Formula	Space group	Case	Functional	Remark	Result
Sc$_{2}$CuAlO$_{5}$	P3m1	-	r2SCAN+rVV10	-	density ρ 4.215 g/cm³; mean NN distance 1.998 angstrom; lattice parameter along the a axis 3.105 angstrom; cell parameter along the c axis 12.29 angstrom; Al-site bond length averaged over the 3 nearest neighbours 1.899 angstrom
Mg3Ni2PtIn3	P-62m	-	DFT (r2SCAN)	-	DOS at the Fermi level (SOC included) 0.36 per eV per atom
MgHg3Te4	R3m	(11-20) surface, 4.6 Å film	PBEsol+D3(BJ)	-	VBM depth below vacuum 5.2 eV
lanthanum aluminate (10$\bar{1}$0)/cobalt aluminide (110) interface	-	-	r2SCAN+rVV10	this method failed a lab check: a work of adhesion's change between two substrates	W$_{sep}$ 1.02 J/m2; min(W$_{sep}$, 2γ_metal) 1.02 J/m2; wetting angle 128 degrees